We ran HSE06 on the point defect $\mathrm{W_{Nb}}$ in NbTa$_{3}$Li$_{4}$O$_{12}$ in R3 and found that its transition level above valence band (+1/0) is 4.04 eV, its transition level below conduction band (+1/0) is 1.15 eV, its transition level above valence band (0/-1) is 4.39 eV and its transition level below conduction band (0/-1) is 0.79 eV.

We ran r2SCAN+rVV10 with HSE06 band edges on the point defect $\mathrm{v_{H}}$ in C$_{17}$H$_{16}$N$_{2}$ in P$\bar{1}$ (site multiplicity 2, Wyckoff letter i, coordinates 0.44, 0.54, 0.37) and found that its transition level above valence band (+1/0) is 1.06 eV and its transition level below conduction band (+1/0) is 2.52 eV.

When the $\mathrm{Li_{i}}$–$\mathrm{Mg_{Hf}}$ center in monoclinic hafnia is calculated with PBE0 (remark: at or just beyond a band edge in HSE06), the transition level above valence band (-1/-2) is 6.21 eV and the transition level below conduction band (-1/-2) is 0.24 eV.

When the point defect $\mathrm{As_{Si}}$ in dibarium trisilicate (Ba$_{2}$Si$_{3}$O$_{8}$) in P2$_{1}$/c (crystallographic site 4e, x/a = 0.15, y/b = 0.18, z/c = 0.39) is calculated with HSE06, the transition level above valence band (+1/-1) is 3.67 eV and the transition level below conduction band (+1/-1) is 2.63 eV.

When the point defect $\mathrm{v_{Sb}}$ in AuNa$_{2}$Sb in Cmcm is calculated with r2SCAN+rVV10 with HSE06 band edges, the transition level above valence band (+1/0) is 0.66 eV and the transition level below conduction band (+1/0) is 0.01 eV.

When the point defect $\mathrm{v_{Cu}}$ in stannite-type copper zinc tin sulfide is calculated with DD-RSH-CAM, the transition level above valence band (0/-1) is 0.61 eV and the transition level below conduction band (0/-1) is 0.95 eV.

We ran r2SCAN with HSE06 band edges on O vacancy in ferroelectric LiNbO3 in R3c (remark: further charges may be stable) and found that its transition level above valence band (+2/+1) is 4.04 eV.

When the point defect $\mathrm{Br_{O}}$ in glassy Si$_{4}$N$_{2}$O$_{5}$ (site average) is calculated with HSE06 (remark: this method failed its lab check in oxides; a learned potential made the glass; HSE06 spreads holes too much in silica), the transition level above valence band (0/-1) is 2.24 eV, the transition level below conduction band (0/-1) is 3.22 eV, the transition level above valence band (+1/-1) is 2.54 eV and the transition level below conduction band (+1/-1) is 2.92 eV.

When the point defect $\mathrm{P_{O}}$ in glassy La$_{2}$O$_{3}$ (site average) is calculated with r2SCAN (remark: the same calculation in HSE06 failed its lab check; a learned potential made the glass), the transition level above valence band (+1/0) is 2.36 eV, the transition level above valence band (0/-1) is 1.58 eV and the transition level above valence band (+1/-1) is 1.97 eV.

We ran DD-RSH-CAM on the point defect $\mathrm{Li_{Ca}}$ in rock-salt calcium sulphide (remark: further charges may be stable) and found that its transition level above valence band (+1/-1) is 0.76 eV and its transition level below conduction band (+1/-1) is 3.47 eV.

We ran HSE06 on the point defect $\mathrm{v_{Sr}}$ in strontium lanthanum gallate (SrLaGaO$_{4}$) in I4mm (remark: further charges may be stable) and found that its transition level above valence band (+1/0) is 1.13 eV, its transition level below conduction band (+1/0) is 3.65 eV, its transition level above valence band (0/-2) is 1.34 eV and its transition level below conduction band (0/-2) is 3.44 eV.

We ran HSE06 on the point defect $\mathrm{Tb_{Na}}$ in Sn$_{2}$Na$_{3}$ClF$_{6}$ in R$\bar{3}$c (12c site (0, 0, 0.18)) (remark: further charges may be stable; 4f levels left out) and found that its transition level above valence band (+2/0) is 3.32 eV and its transition level below conduction band (+2/0) is 0.91 eV.